{"compound": "BaMnSe2", "space_group": "Pnma", "method": "r²SCAN+rVV10", "maximum local magnetic moment [Bohr magnetons]": 4.15, "volume magnetization μ_0M [T]": 0.00, "energy gain of the FM state over the most stable alternative spin configuration [meV per magnetic atom]": -108}